Calculated properties

Within r²SCAN, MgCuSi (space group #129) is found to have a shear modulus of elasticity of 47.3 GPa, a modulus of elasticity of 121 GPa, a Poisson coefficient of 0.28, a density of 4.10 g/cm³, a bulk modulus (K) of 90.6 GPa and a Ranganathan–Ostoja-Starzewski anisotropy index of 0.10.
C12H8B2Br2O2 (space group P21/c) was studied in r2SCAN+rVV10, where its shear modulus of elasticity equals 5.8 GPa, its modulus of elasticity equals 15.4 GPa, its Poisson coefficient equals 0.32, its density equals 2.13 g/cm³, its bulk modulus (K) equals 13.6 GPa and its Ranganathan–Ostoja-Starzewski anisotropy index equals 3.1.
Rb3TcH8 (space group I-42m) was studied in r²SCAN, where its shear modulus of elasticity equals 11.7 GPa, its modulus of elasticity equals 30.2 GPa, its Poisson coefficient equals 0.29, its density equals 3.39 g/cm³, its bulk modulus (K) equals 24.4 GPa and its Ranganathan–Ostoja-Starzewski anisotropy index equals 0.64.
Mn2Ni9Ga (space group #123) was studied in r²SCAN, where its shear modulus of elasticity equals 95.3 GPa, its modulus of elasticity equals 245 GPa, its Poisson coefficient equals 0.29, its density equals 8.80 g/cm³, its bulk modulus (K) equals 192 GPa and its Ranganathan–Ostoja-Starzewski anisotropy index equals 1.1.